Simulation summary

Calculations on BiInS2 (space group P63/mcm) (gap: HSE06, wavelength: 200, period: 104, width: 31, height: 155) with Meep, on r2SCAN+rVV10 yield a polarization extinction ratio (PER) of the wire grid at 200 nm of 26.1 dB and a wire-grid polarizer transmittance at 200 nm of 28 %.